First-principles data

With DFT (r2SCAN), we obtain for Mg₃Pd₂Sr in No. 191 a net magnetization of 0.1 μB per atom.
With r2SCAN+rVV10, we obtain for At₃CsK₂ in No. 164 a volume of 50 Å3/atom.
Calculations on conduction electrons in dibarium trisilicate (Ba₂Si₃O₈) in No. 14 with HSE06+SOC yield a Seebeck coefficient α for a doping density of 1e+18/cm³ at 900 K of -535 μV/K, a Seebeck coefficient α for a doping density of 1e+19/cm³ at 900 K of -338 μV/K and a Seebeck coefficient α for a doping density of 1e+20/cm³ at 900 K of -150 μV/K.
With hybrid DFT (HSE06), we obtain for AlGa2P2Sb in Cm (-1% biaxial strain in the (100) plane) a calculated energy band gap of 1.4 eV.
Calculations on MnGeSe3 in R-3 (at 300 K) with r2SCAN+rVV10 (remark: metallic, and in good metals electrons carry most of the heat; the lattice part leaves out scattering by electrons, so may be too high) yield a lattice thermal conductivity along the a axis within a single 100 nm grain of 3.7 W m-1 K-1, a b-axis κ_ph within one 100 nm crystallite of 3.7 W m-1 K-1 and a phonon thermal conductivity in the c direction inside one 100 nm grain of 0.64 W m-1 K-1.
Calculations on BiSbTe₃ in No. 10 (at 1 GPa) with optB88-vdW yield a wavenumber of the lowest-lying optical phonon at the Brillouin zone centre (negative if imaginary) of 33.18 cm^-1.
With r2SCAN+SOC, we obtain for holes in the valence band of LaN₄Sr₂Ta in No. 31 a Seebeck coefficient α for a doping density of 1e+18/cm³ at 600 K of 711 μV/K, a Seebeck coefficient α for a doping density of 1e+19/cm³ at 600 K of 513 μV/K, a Seebeck coefficient α for a doping density of 1e+20/cm³ at 600 K of 316 μV/K and a Seebeck coefficient α for a doping density of 1e+21/cm³ at 600 K of 132 μV/K.
Calculations on Rh₃Sn in No. 194 (on the lattice of Ni3Sn) with SCAN+rVV10 yield a calculated energy band gap of 0.0 eV.
With DFT (r2SCAN), we obtain for AuCe₂OP₂ in No. 2 (at 300 K) a force from third-order IFCs as % of that from second-order IFCs at classical thermal displacements of 20, a 100 × τ_4ph⁻¹/τ_total⁻¹ for heat-carrying modes of 6 and a coherence contribution to lattice thermal conductivity in percent of 4.
Calculations on HfO₆Pt₂ in No. 162 with DFT (r2SCAN) yield an enthalpy of formation of -1.6 eV/atom.
With DFT (PBEsol), we obtain for InN₂Sc in No. 164 an elastic Debye temperature θ_D of 629.2 K.
Calculations on Ag₂Mg₂Sn₂Sr in No. 166 with DFT (r2SCAN) yield a Sr 4d projected DOS at the Fermi level (states/eV per Sr atom) of 0.40, an Ag 4d projected DOS at the Fermi level (states/eV per Ag atom) of 0.032, a Sn 5s projected DOS at the Fermi level (states/eV per Sn atom) of 0.010 and a Sn 5p projected DOS at the Fermi level (states/eV per Sn atom) of 0.34.
Calculations on conduction electrons in BiInSe₂ in No. 160 with HSE06+SOC yield a Seebeck coefficient α for a doping density of 1e+18/cm³ at 600 K of -50 μV/K, a Seebeck coefficient α for a doping density of 1e+19/cm³ at 600 K of -194 μV/K, a Seebeck coefficient α for a doping density of 1e+20/cm³ at 600 K of -123 μV/K and a Seebeck coefficient α for a doping density of 1e+21/cm³ at 600 K of -68 μV/K.
With DFT (r2SCAN), we obtain for indium orthovanadate (InVO₄) in No. 30 (at 300 K) an a-axis lattice thermal conductivity of 8.0 W m-1 K-1, a lattice thermal conductivity along [010] of 5.5 W m-1 K-1 and a LTC along the c-axis of 3.3 W m-1 K-1.
With r2SCAN+rVV10, we obtain for KNdS₄Si in No. 4 (remark: 4f levels left out) an energy above the hull (EAH) of 0.0 meV/atom and a D_calc of 3.23 g/cm^3. When KNdS4Si (monoclinic) is measured, the density is 3.211 g/cm³ (single crystal, X-ray density).
With DFT (r2SCAN), we obtain for AgLa₃O₅ in No. 11 a net magnetization of 0.0 μB per atom.
Calculations on AcMg2TaN4 in Pmn21 with DFT (r2SCAN) yield an electric field gradient V_zz at Ta of 15.0 ×10²¹ V/m², an EFG asymmetry parameter η at the Ta site of 0.78, an absolute value of eQV_zz/h at the tantalum nucleus of 1149 MHz and a Ta NQR frequency ν_NQR (highest line) of 230 MHz.
With DFT (r2SCAN), we obtain for a (100)-oriented Al₄Pt₄Sr₃ surface in No. 217 (2 Pt termination above 2 Al) an E_surf of 1.2 J m-2.
With DFT (PBEsol), we obtain for InN₄Sc₃ in No. 47 (-1.2% biaxial strain in the (010) plane) a calculated energy band gap of 0.7 eV.
With r2SCAN+SOC, we obtain for holes in AgGaAl4S8 in P-42m a Seebeck coefficient α for a doping density of 1e+18/cm³ at 300 K of 655 μV/K, a Seebeck coefficient α for a doping density of 1e+19/cm³ at 300 K of 456 μV/K, a Seebeck coefficient α for a doping density of 1e+20/cm³ at 300 K of 260 μV/K and a Seebeck coefficient α for a doping density of 1e+21/cm³ at 300 K of 77 μV/K.
With DFT (r2SCAN), we obtain for NbFePd6 in P4/mmm a ⟨V_Bader⟩(Nb) of 12.5 Å³, a ⟨V_Bader⟩(Fe) of 11.3 Å³ and a ⟨V_Bader⟩(Pd) of 15.9 Å³.
With r2SCAN+rVV10 with HSE06 band edges, we obtain for the Hᵢ defect in S₃SiTl₂ in No. 2 (in the growth that favours it most) an E_f(q = +1, E_F = E_VBM) of 0.05 eV and an E_f(q = -1, E_F = E_VBM) of 2.77 eV.
With DFT (r2SCAN), we obtain for strontium magnesium diphosphate (SrMgP₂O₇) in No. 14 an energy above the hull (EAH) of 0.0 meV/atom, a cohesive energy of 5.65 eV/atom and a D_calc of 3.39 g/cm^3.
Calculations on CuRh₂Ta in No. 123 with DFT (r2SCAN) yield a worst-axis resistivity scaling figure of merit ρ_0 × λ of 33.6 ×10⁻¹⁶ Ω m².
With DFT (r2SCAN), we obtain for Ge₂PtRh in No. 31 a plasma frequency of 3.84 eV, a Fermi-surface rms average of v_F of 7.94 ×10⁵ m/s, a product of resistivity and mean free path of 26.9 ×10⁻¹⁶ Ω m², a smallest principal plasma frequency of 2.72 eV, a largest principal value of ω_p of 5.24 eV and a best-axis ρλ of 14.7 ×10⁻¹⁶ Ω m².
With DFT (r2SCAN), we obtain for InIrMgPt in No. 216 an interband imaginary permittivity ε″ at 0.5 eV of 59, an interband imaginary permittivity ε″ at 0.75 eV of 32, an interband imaginary permittivity ε″ at 1 eV of 27, an interband imaginary permittivity ε″ at 1.25 eV of 23, an interband imaginary permittivity ε″ at 1.5 eV of 20 and an interband imaginary permittivity ε″ at 2 eV of 15.
With r2SCAN+rVV10 shifted to the HSE06 gap, we obtain for BaBiFMg in No. 129 an index of refraction at 589 nm for light polarized perpendicular to the c-axis of 3.38 and a refractive index n_c at 589 nm of 3.08.
Calculations on electrons in Cd2OS in Cm with r2SCAN+SOC (remark: The undoped crystal's own electrons and holes change the coefficient by 10 μV/K or more up to 10¹⁸ per cm³ at 900 K, and the second set's often at heavier doping and lower temperature too. Those values hang on the gap, and on giving electrons and holes the same relaxation time. r2SCAN usually makes a gap too narrow. HSE06 gives these bands a gap of 1.19 eV) yield a Seebeck coefficient α for a doping density of 1e+18/cm³ at 300 K of -220 μV/K, a Seebeck coefficient α for a doping density of 1e+19/cm³ at 300 K of -77 μV/K and a Seebeck coefficient α for a doping density of 1e+20/cm³ at 300 K of -24 μV/K.
With r2SCAN+SOC, we obtain for BaMg₂Sn₂ in No. 129 (remark: The undoped crystal's own electrons and holes change the coefficient by 10 μV/K or more up to 10²¹ per cm³ at 300 K, up to 10²¹ at 600 K and up to 10²¹ at 900 K, and the second set's often at heavier doping and lower temperature too. Those values, of which some even have their sign reversed, hang on the overlap, and on giving electrons and holes the same relaxation time. r2SCAN can close a real gap. HSE06 gives these bands no gap) a Seebeck coefficient S of the undoped material at 300 K of 3 μV/K and a Seebeck coefficient S of the undoped material at 900 K of -1 μV/K.
With DFT (r2SCAN), we obtain for Ca₂O₃Sr in No. 164 (at 2 GPa) a volume of 15 Å3/atom.
Calculations on GaO₂₄P₆Sb₃ in No. 146 with DFT (r2SCAN) yield a centroid of the Ga-projected phonon DOS of 236 cm^-1, a centroid of the Sb-projected phonon DOS of 247 cm^-1, a centroid of the P-projected phonon DOS of 656 cm^-1 and a centroid of the O-projected phonon DOS of 525 cm^-1.
With r2SCAN+U, we obtain for F₆Ni₂Pd in No. 136 (at 300 K) a phonon frequency below which 50% of the heat is carried of 76 cm^-1 and a phonon frequency below which 90% of the heat is carried of 174 cm^-1.